Computed values

Y3BO6 [Cmc21]
functional: r2SCAN meta-GGA
formation energy: -3.55 eV per atom